Laboratory data

MnO2 (α, I4/m, 24 atoms per cell, X-ray diffraction) by measurement -> unit-cell volume 274.8 Å³, or 11.45 Å³ per atom